{"compound": "LiMg3BiTe2", "space_group": "Pmn21", "system": "light: sun, lifetime: 1, gap: HSE06, bands: semilocal", "method": "AMSET (on r2SCAN's bands)", "mobility of electrons in the cell [cm²/(V s)]": 361.3, "mobility of holes in the cell [cm²/(V s)]": 79.4}